Q: What does optB86b-vdW give for TiTl₂ (space group C2/m, no. 12)?
A: The magnetic moment per formula unit is 0.00 μB.

Task: estimate the r²SCAN result for Hf2FeP (space group P21/m).
Answer: net magnetic moment per formula unit 0.00 μB

Q: What does LDA give for WMn (space group Cmmm, no. 65) (remark: another spin order may be lower)?
A: The magnetic moment is 1.19 μB per formula unit.

Task: estimate the PBEsol result for Sc₁₀In₃Te₃ (space group P6̄2m, no. 189).
Answer: net moment 0.00 μB per formula unit

Q: What does PBEsol give for CuAlCr₄S₈ (space group F4̄3m, no. 216) (remark: other calculations of this phase find no net moment)?
A: The magnetic moment is 11.97 μB per formula unit.

Q: What does WC give for BaTiMnAs₂O (space group Pmmm, no. 47) (remark: another spin order may be lower)?
A: The magnetic moment per formula unit is 3.03 μB.

Q: What does r²SCAN+rVV10 give for Ti₃Sn₂O₁₀ (space group Cmm2, no. 35)?
A: The magnetic moment is 0.00 μB/formula unit.

Task: estimate the AM05 result for Mn2IrRh2PtAl2 (space group P-4m2) (remark: another spin order may be lower).
Answer: total spin moment 8.89 μB/formula unit

Task: estimate the r²SCAN result for LaOsSi (space group P4/nmm, no. 129).
Answer: net moment 0.00 μB/formula unit

Task: estimate the LAK result for NbMoHf₂O₈ (space group C222, no. 21) (remark: another spin order may be lower).
Answer: net moment 3.0 μB per formula unit

Q: What does rVV10 give for MnFe2Ga (space group I4/mmm)?
A: The total magnetic moment is 0.00 μB per formula unit.

Q: What does PBEsol give for RhNiCu (space group Imm2, no. 44) (remark: another spin order may be lower)?
A: The total magnetic moment per formula unit is 1.29 μB.

Task: estimate the r²SCAN result for LiReO₄ (space group C2/m, no. 12).
Answer: magnetic moment 0.00 μB per formula unit

Q: What does r²SCAN give for Ta₂CrB₂ (space group P4/mbm, no. 127)?
A: The net magnetic moment per formula unit is 0.00 μB.

Q: What does LDA give for CoAu₂In₂ (space group P3m1, no. 156) (remark: another spin order may be lower)?
A: The magnetic moment per formula unit is 0.83 μB.

Task: estimate the r²SCAN result for Li₂Ba₂RuO₆ (space group C2/m, no. 12).
Answer: net moment 2.00 μB per formula unit